{"compound": "hexagonal La1 Mg1 Sn1", "space_group": "P63/mmc, No. 194", "method": "HSE", "cell volume V (6 atoms) [Å³]": 165.8}
{"compound": "cubic Mo1 Ni1 O6 Sr2", "space_group": "Fm-3m, No. 225", "method": "MACE-MPA-0 (machine-learned potential)", "unit cell volume (40 atoms) [Å³]": 508.7, "volume per atom [Å³]": 12.72}